First-principles data

Task: estimate the HSE06+D3 result for C5FeO5 (space group C2/c) (+1% biaxial strain in the (001) plane).
Answer: longest Fe–X distance (X = first-shell neighbor) 1.799 Å and strain along the (001) plane normal -1.030 %